First-principles data

formula & symmetry & theory & remark & highest phonon wavenumber at q = 0 (without LO–TO splitting) [cm⁻¹] \\
\hline
CsBeBrCl2 & Cc & r2SCAN & without LO-TO splitting & 600 \\